First-principles data

rhombohedral Ni3AuBi8 (R-3) / DFT-r2SCAN / density of states at the Fermi energy 0.42 per eV per atom
monoclinic ScPdP (P21/m) / DFT-r2SCAN / density of states at the Fermi energy 0.14 per eV per atom
orthorhombic Au4GaSn (Cmc21) / DFT-r2SCAN / density of states at the Fermi energy 0.35 per eV per atom
Ta2V3Mn (R-3m) / DFT-r2SCAN / density of states at the Fermi energy 0.39 per eV per atom
tetragonal BaMgIn2Ga (I-4m2) / DFT-r2SCAN / density of states at the Fermi energy 0.34 per eV per atom
Mg2TaAl5 (I4/mmm) / DFT-r2SCAN / density of states at the Fermi energy 0.40 per eV per atom
tetragonal Rh2AuBi2 (P4/mbm) / DFT-r2SCAN / density of states at the Fermi energy 0.59 per eV per atom
monoclinic Co3NiAs4 (Pm) / DFT-r2SCAN / density of states at the Fermi energy 0.37 per eV per atom
monoclinic Hf4CO (P21/c) / DFT-r2SCAN / density of states at the Fermi energy 0.31 per eV per atom
monoclinic Ba3InSi (C2/m) / DFT-r2SCAN / density of states at the Fermi energy 0.53 per eV per atom
Ru2MnAl (P4/mmm) / DFT-r2SCAN / density of states at the Fermi energy 0.60 per eV per atom
orthorhombic Th2Al2C3 (Pnnm) / DFT-r2SCAN / density of states at the Fermi energy 0.060 per eV per atom
monoclinic Pd5Pt5Al2 (C2/m) / DFT-r2SCAN / density of states at the Fermi energy 0.70 per eV per atom
hexagonal SrAu2In (P63/mmc) / DFT-r2SCAN / density of states at the Fermi energy 0.41 per eV per atom
Rb4Np3S10 (I4/mmm) / r²SCAN+rVV10 / density of states at the Fermi energy 0.38 per eV per atom
tetragonal BaLa5Se8 (I-4) / r²SCAN+rVV10 / density of states at the Fermi energy 0.65 per eV per atom